First-principles data

PBE predicts that Na2MnO3 [C2/m] (remark: not the ground state) has a unit cell volume of 256.8 Å³, a number of formula units Z of 4 and a volume per atom of 10.70 Å³.

r2SCAN gives Na2Be2Ni7ScAl12O36 [P3] a unit cell volume of 545.4 Å³ and a number of formula units Z of 1.

TPSS predicts that SrYNO [P4/mmm] has a unit cell volume (Z = 1) of 63.83 Å³ and a volume per atom of 15.96 Å³.

PET-OMAD-S+D3(BJ) (machine-learned potential) gives InS [R3m] a unit cell volume (hexagonal axes) of 294.3 Å³, a number of formula units Z of 6 and a volume per atom of 24.53 Å³.

PBE+D3(BJ) predicts that ordered PtSeTe0.5S0.5 [Pm] has a unit cell volume (6 atoms) of 122.6 Å³.

LDA gives α-platinum dioxide [P-3m1] a unit cell volume (Z = 1) of 32.47 Å³.

r2SCAN+D3(BJ) predicts that Bi2SSeTe [Pm] has a unit cell volume of 301.3 Å³ and a number of atoms in the cell of 10.

r2SCAN predicts that rock-salt tantalum monoxide has a unit cell volume of 88.96 Å³ and a number of formula units Z of 4.

HSE06 gives Fe2MoO6 [R3m] a unit cell volume (hexagonal axes) of 738.2 Å³ and a number of atoms in the cell of 54.

r2SCAN+U predicts that LiCrMo2O8 [P1] has a unit cell volume (12 atoms) of 128.6 Å³.

r2SCAN+U predicts that La2MgWO6 [P-1] has a unit cell volume of 127.0 Å³ and a number of atoms in the cell of 10.

PBE+D3(BJ) gives trigonal selenium a unit cell volume (3 atoms) of 73.29 Å³.